Crystal  Symmetry  Theory  Result
LaPdGa3  Cmcm  r2SCAN  absorptive part of the interband relative permittivity at 3 eV 15; absorptive part of the interband relative permittivity at 5 eV 8.4
NiAuSb4  P21/c  r2SCAN  absorptive part of the interband relative permittivity at 3 eV 18; absorptive part of the interband relative permittivity at 5 eV 5.9
Cu4Au5Al  P4/mmm  r2SCAN  absorptive part of the interband relative permittivity at 0.5 eV 109; absorptive part of the interband relative permittivity at 0.75 eV 51; absorptive part of the interband relative permittivity at 1 eV 23; absorptive part of the interband relative permittivity at 1.25 eV 15; absorptive part of the interband relative permittivity at 1.5 eV 9.9; absorptive part of the interband relative permittivity at 2 eV 6.6
MnFeCoGe  F-43m  r2SCAN  absorptive part of the interband relative permittivity at 3 eV 32; absorptive part of the interband relative permittivity at 5 eV 7.7
Ca2Cu7Al  P-4m2  r2SCAN  absorptive part of the interband relative permittivity at 0.5 eV 115; absorptive part of the interband relative permittivity at 0.75 eV 50; absorptive part of the interband relative permittivity at 1 eV 39; absorptive part of the interband relative permittivity at 1.25 eV 19; absorptive part of the interband relative permittivity at 1.5 eV 16; absorptive part of the interband relative permittivity at 2 eV 7.5
La2YO3  P-3m1  r2SCAN  absorptive part of the interband relative permittivity at 3 eV 2.1; absorptive part of the interband relative permittivity at 5 eV 1.1
Ag8Zn4Ga  C2/m  r2SCAN  absorptive part of the interband relative permittivity at 0.5 eV 124; absorptive part of the interband relative permittivity at 0.75 eV 42; absorptive part of the interband relative permittivity at 1 eV 20; absorptive part of the interband relative permittivity at 1.25 eV 14; absorptive part of the interband relative permittivity at 1.5 eV 13; absorptive part of the interband relative permittivity at 2 eV 11
La2Cu3Zn2  C2/m  r2SCAN  absorptive part of the interband relative permittivity at 3 eV 7.7; absorptive part of the interband relative permittivity at 5 eV 6.4
CaPd8Zn4  I4/mmm  r2SCAN  absorptive part of the interband relative permittivity at 3 eV 12; absorptive part of the interband relative permittivity at 5 eV 4.6
SrMgIr2Ga2  P-3m1  r2SCAN  absorptive part of the interband relative permittivity at 0.5 eV 24; absorptive part of the interband relative permittivity at 0.75 eV 35; absorptive part of the interband relative permittivity at 1 eV 27; absorptive part of the interband relative permittivity at 1.25 eV 22; absorptive part of the interband relative permittivity at 1.5 eV 26; absorptive part of the interband relative permittivity at 2 eV 14